First-principles data

formula & space group & functional & result \\
\hline
TiAlCsO4 & F-43m & DFT (r2SCAN) & unit-cell volume 552.4 Å³; number of formula units Z 4 \\
InKS2 & C2 & DFT (r2SCAN) & unit-cell volume (Z = 4) 559.3 Å³ \\
Al5NiCo & Cm & DFT-PBEsol & unit-cell volume 190.3 Å³; number of formula units Z 2 \\
AlIr2YCa & C2 & DFT-PBEsol & unit-cell volume (10 atoms) 197.6 Å³ \\
PdCuCaF6 & P4_2nm & DFT (r2SCAN) & unit-cell volume (Z = 2) 244.1 Å³ \\
V4GePN2 & P-6m2 & DFT (r2SCAN) & unit-cell volume (8 atoms) 90.01 Å³ \\
Tl4Pt3IrSr2 & P-4m2 & r²SCAN+SOC & unit-cell volume 237.6 Å³; number of formula units Z 1 \\
Al4AuLaGe2 & R-3m & DFT (r2SCAN) & unit-cell volume (hexagonal axes) 499.4 Å³; number of formula units Z 3; volume per atom 20.81 Å³ \\
Bi2Pt3S2 & I2_13 & DFT (r2SCAN) & unit-cell volume 613.2 Å³; number of atoms in the cell 28; volume per atom 21.90 Å³ \\
In2MgP2 & P6_3/mmc & MS1 & unit-cell volume (Z = 2) 228.8 Å³ \\
ScSbO4 & Cmmm & r²SCAN+rVV10 & unit-cell volume (12 atoms) 141.6 Å³ \\
ordered In0.5Al0.5S & P-1 & DFT-PBEsol & unit-cell volume 186.3 Å³; number of atoms in the cell 8; volume per atom 23.28 Å³ \\
gamma-Ge3N4 & Fd-3m & DFT-PBE & unit-cell volume 574.7 Å³; number of atoms in the cell 56; volume per atom 10.26 Å³ \\
PdSiBr7 & P-1 & r²SCAN+rVV10 & unit-cell volume (Z = 2) 558.9 Å³; volume per atom 31.05 Å³ \\
Ga2In2P3As & Cm & PET-OMat-S (machine-learned potential) & unit-cell volume (16 atoms) 388.0 Å³ \\
cubic TaLuPb2O6 & - & DFT (r2SCAN) & unit-cell volume (40 atoms) 570.0 Å³; volume per atom 14.25 Å³ \\
PtRuSr8O12 & R-3 & MACE-MPA-0 (machine-learned potential) & unit-cell volume (hexagonal axes) 1011 Å³; number of formula units Z 3 \\
AgBa8Li3Na4Te8F8 & Pmm2 & r²SCAN+rVV10 & unit-cell volume (Z = 1) 821.8 Å³ \\
Sr4CaZn & P4/mmm & DFT-PBEsol & unit-cell volume 249.4 Å³; number of formula units Z 1; volume per atom 41.56 Å³ \\
GaFe3Mg2 & R-3m & SevenNet-l3i5 (machine-learned potential) & unit-cell volume (hexagonal axes) 262.0 Å³; number of formula units Z 3 \\
Ta3S2 & I4/mmm & r²SCAN+D4 & unit-cell volume (10 atoms) 175.9 Å³ \\
InZn5Zr6 & Immm & DFT (r2SCAN) & unit-cell volume 456.5 Å³; number of formula units Z 2 \\
In5P3AsSb & Cm & PET-MAD-S 1.6 (machine-learned potential) & unit-cell volume (20 atoms) 557.7 Å³; volume per atom 27.89 Å³ \\
Cu & Fm-3m & vdW-DF-cx & unit-cell volume (4 atoms) 45.67 Å³; volume per atom 11.42 Å³ \\
CdMg2Se2Te & Cmc2_1 & PET-MAD-S 1.6 (machine-learned potential) & unit-cell volume (24 atoms) 702.0 Å³ \\
AgRbC2 & P4_2/mmc & hybrid DFT (HSE06) & unit-cell volume 227.1 Å³; number of atoms in the cell 8 \\
Cu5O4 & Pmmm & r²SCAN+U & unit-cell volume (Z = 1) 100.8 Å³ \\
As4SeS4 & C2/c & r²SCAN+rVV10 & unit-cell volume (Z = 4) 944.3 Å³ \\
In2Ni3S2 & R-3m & DFT (LDA) & unit-cell volume (hexagonal axes, 21 atoms) 317.3 Å³ \\
HfTiMn4 & R3m & DFT (r2SCAN) & unit-cell volume (hexagonal axes) 267.5 Å³; number of formula units Z 3 \\
Sc2RuIrZn2 & Pm & DFT-PBEsol & unit-cell volume 93.19 Å³; number of formula units Z 1; volume per atom 15.53 Å³ \\
CuPdSrAsSb & P4/nmm & DFT (r2SCAN) & unit-cell volume 210.6 Å³; number of formula units Z 2; volume per atom 21.06 Å³ \\